With r²SCAN, we obtain for LaSi3N5 in P212121 a C11 of 352 GPa, a C12 of 117 GPa, a C13 of 117 GPa, a C22 of 349 GPa, a C23 of 119 GPa and a C33 of 228 GPa.
Calculations on SrLaAuSeS2 in Cmcm with r2SCAN+rVV10 (remark: elastically unstable) yield a C44 of -12.2 GPa, a C55 of 26.3 GPa and a C66 of 35.6 GPa.
Calculations on ScAu5 in C2/m with r²SCAN yield a C46 of -12.8 GPa.
Calculations on Ba8Bi5As in I-4 with r2SCAN+rVV10 yield a C11 of 58.5 GPa, a C12 of 15.3 GPa, a C13 of 14.4 GPa, a C33 of 52.3 GPa, a C44 of 8.6 GPa and a C66 of 13.1 GPa.
With r2SCAN+U+rVV10, we obtain for CrF4 in P2_1/c a C44 of 78.0 GPa, a C55 of 28.3 GPa, a C66 of 28.5 GPa, a C15 of -6.3 GPa, a C25 of -11.8 GPa and a C35 of -24.4 GPa.
With r²SCAN, we obtain for Ti5WC5 in C2/m a C46 of 4.3 GPa.
Calculations on Ca2PtSn in P2_1/m with r²SCAN yield a C46 of 5.0 GPa.
Calculations on YZrF7 in P2_1 with r²SCAN yield a C46 of 3.6 GPa.
With r2SCAN+U, we obtain for Mn3Fe2Ti(PO4)6 in P1 a C11 of 236 GPa, a C12 of 108 GPa, a C13 of 92.1 GPa, a C22 of 238 GPa, a C23 of 92.2 GPa and a C33 of 180 GPa.
Calculations on HfZrFeSi2 in C2/m with r²SCAN yield a C46 of 1.2 GPa.
With r²SCAN, we obtain for InVO4 in Cmcm a C11 of 216 GPa, a C12 of 69.0 GPa, a C13 of 77.4 GPa, a C22 of 104 GPa, a C23 of 41.8 GPa and a C33 of 151 GPa.
With r²SCAN, we obtain for Ta2Nb3Mo3 in Immm a C44 of 98.9 GPa, a C55 of 71.5 GPa and a C66 of 29.7 GPa.
Calculations on Pt2AuAl in P4/mmm with r²SCAN yield a C11 of 311 GPa, a C12 of 131 GPa, a C13 of 166 GPa, a C33 of 248 GPa, a C44 of 52.3 GPa and a C66 of 45.7 GPa.
Calculations on Mg14CdZnO16 in Pmmm with r²SCAN yield a C44 of 138 GPa, a C55 of 136 GPa and a C66 of 139 GPa.
Calculations on Cs2KPaS4 in P2/m with r2SCAN+rVV10 yield a C44 of 22.4 GPa, a C55 of 12.7 GPa, a C66 of 17.7 GPa, a C15 of -0.3 GPa, a C25 of 6.9 GPa and a C35 of -2.3 GPa.
Calculations on CaEu2SbO6 in P21/c with r²SCAN yield a C46 of 5.5 GPa.